WC gives NaRhAs [P213] a conventional cell volume of 266.1 Å³ and a number of formula units Z of 4.
LDA gives Al₂SnTe [I4̄2d] a volume of the conventional unit cell (Z = 4) of 464.6 Å³.
PBE+D3(BJ) gives BaCa2F6 [C2/m] a unit-cell volume of 284.0 Å³ and a number of formula units Z of 2.
PBEsol predicts that orthorhombic PtSi [Pnma] has a cell volume V (Z = 4) of 119.1 Å³ and a volume per atom of 14.89 Å³.
r²SCAN gives Bi₄WO₈Te [Pnc2] a unit-cell volume (28 atoms) of 455.6 Å³.
PBE predicts that Bi₅Cu₄S₁₀ [C2/m] has a unit cell volume (Z = 2) of 854.2 Å³.
rVV10 gives RhSbSe4 [C2/m] a unit cell volume of 293.6 Å³ and a number of atoms in the cell of 12.
r²SCAN gives KNa₂Sb [Fm3̄m] a cell volume V (Z = 4) of 459.4 Å³.
LAK gives monoclinic NaSbS₂ a volume of the conventional unit cell of 400.3 Å³ and a number of atoms in the cell of 16.
r²SCAN gives LaAlZrO₅ [P1̄] a volume of the unit cell of 936.8 Å³, a number of formula units Z of 10 and a volume per atom of 11.71 Å³.
r²SCAN predicts that Mo₄Cu₃ [Fmmm] has a cell volume V (Z = 4) of 389.6 Å³.
PBEsol predicts that MgZn₆Se₇ [R3m] has a conventional cell volume (hexagonal axes) of 960.1 Å³ and a number of atoms in the cell of 42.
PBEsol gives LaY3Ag2 [P4/mmm] a unit cell volume of 157.7 Å³, a number of formula units Z of 1 and a volume per atom of 26.28 Å³.
PBEsol gives Mo₃TlTe₃ [P6₃/m] a unit cell volume of 350.8 Å³ and a number of atoms in the cell of 14.
r2SCAN+D4 gives SbSI [P3̄m1] a cell volume (Z = 2) of 187.0 Å³ and a volume per atom of 31.17 Å³.
r²SCAN predicts that RbLiNd2Mo4O16 [C2/c] has a unit cell volume of 1356 Å³ and a number of formula units Z of 4.